Simulation summary

Crystal, Symmetry, Theory, Optical absorption coefficient for vertical transitions at a wavelength of 589 nm [per μm], Theoretical maximum power conversion efficiency of a 0.5 μm thick solar cell from direct absorption [%]
Ba2AlRuO6, Fm-3m, r2SCAN shifted to the HSE06 gap, 0.00, 9.3
Sr2AlVO6, Fm-3m, r2SCAN shifted to the HSE06 gap, 0.00, 7.4